Crystal	Space group	Method	Result
monoclinic Cu2Pd8Pt	C2/m, #12	GGA-PBEsol	conventional cell volume 309.1 Å³; number of atoms in the cell 22
orthorhombic AgGaTe2	Pmn21, #31	GGA-PBEsol	unit-cell volume 241.2 Å³; number of formula units Z 2
tetragonal BeAl2SiN4	I-42m, #121	PET-OMat-S (machine-learned potential)	conventional cell volume 153.4 Å³; number of formula units Z 2; volume per atom 9.588 Å³
orthorhombic RbCr2SbO6	Cmcm, #63	r2SCAN+U	cell volume (Z = 4) 638.8 Å³
tetragonal HfSnTe2	P4mm, #99	rev-vdW-DF2	cell volume V 109.5 Å³; number of formula units Z 1
Be2HfF8	P4/nnc	r2SCAN0	unit cell volume 259.6 Å³; number of formula units Z 2
cubic K2MnBr6	Fm-3m, #225	GGA-PBE	unit cell volume (Z = 4) 1151 Å³
Sc4IrCu2In	C2/m	HSE06 hybrid DFT	unit cell volume (16 atoms) 295.8 Å³
rhombohedral Ba8Ni3Pt	R-3m, #166	HSE06 hybrid DFT	unit cell volume (hexagonal axes, 36 atoms) 1602 Å³
monoclinic AlF3	P21/m, #11	r2SCAN meta-GGA	cell volume 723.0 Å³; number of atoms in the cell 56
tetragonal Ba6Bi3S2	I4/mmm, #139	GGA-PBEsol	cell volume (22 atoms) 936.4 Å³
WCrO6	Imma	r2SCAN meta-GGA	conventional cell volume (32 atoms) 455.4 Å³
orthorhombic MoIrSi	Pnma, #62	r2SCAN meta-GGA	volume of the conventional unit cell (12 atoms) 170.0 Å³
orthorhombic Tl3PS4	Pnma, #62	rVV10	conventional cell volume 880.0 Å³; number of formula units Z 4
tetragonal Sr2MgWO6	I4/m, #87	r2SCAN meta-GGA	cell volume V (Z = 2) 247.3 Å³; volume per atom 12.36 Å³
tetragonal NiGaS2	P-4m2, #115	r2SCAN meta-GGA	cell volume V (4 atoms) 71.68 Å³